DFT results

## wurtz-stannite AgCd2GaS4
HSE06 hybrid DFT results
volume of the conventional unit cell (16 atoms): 378.7 Å³

## GaAlSi6As2 in R3m
r2SCAN+rVV10 results
volume of the conventional unit cell (hexagonal axes, 30 atoms): 632.1 Å³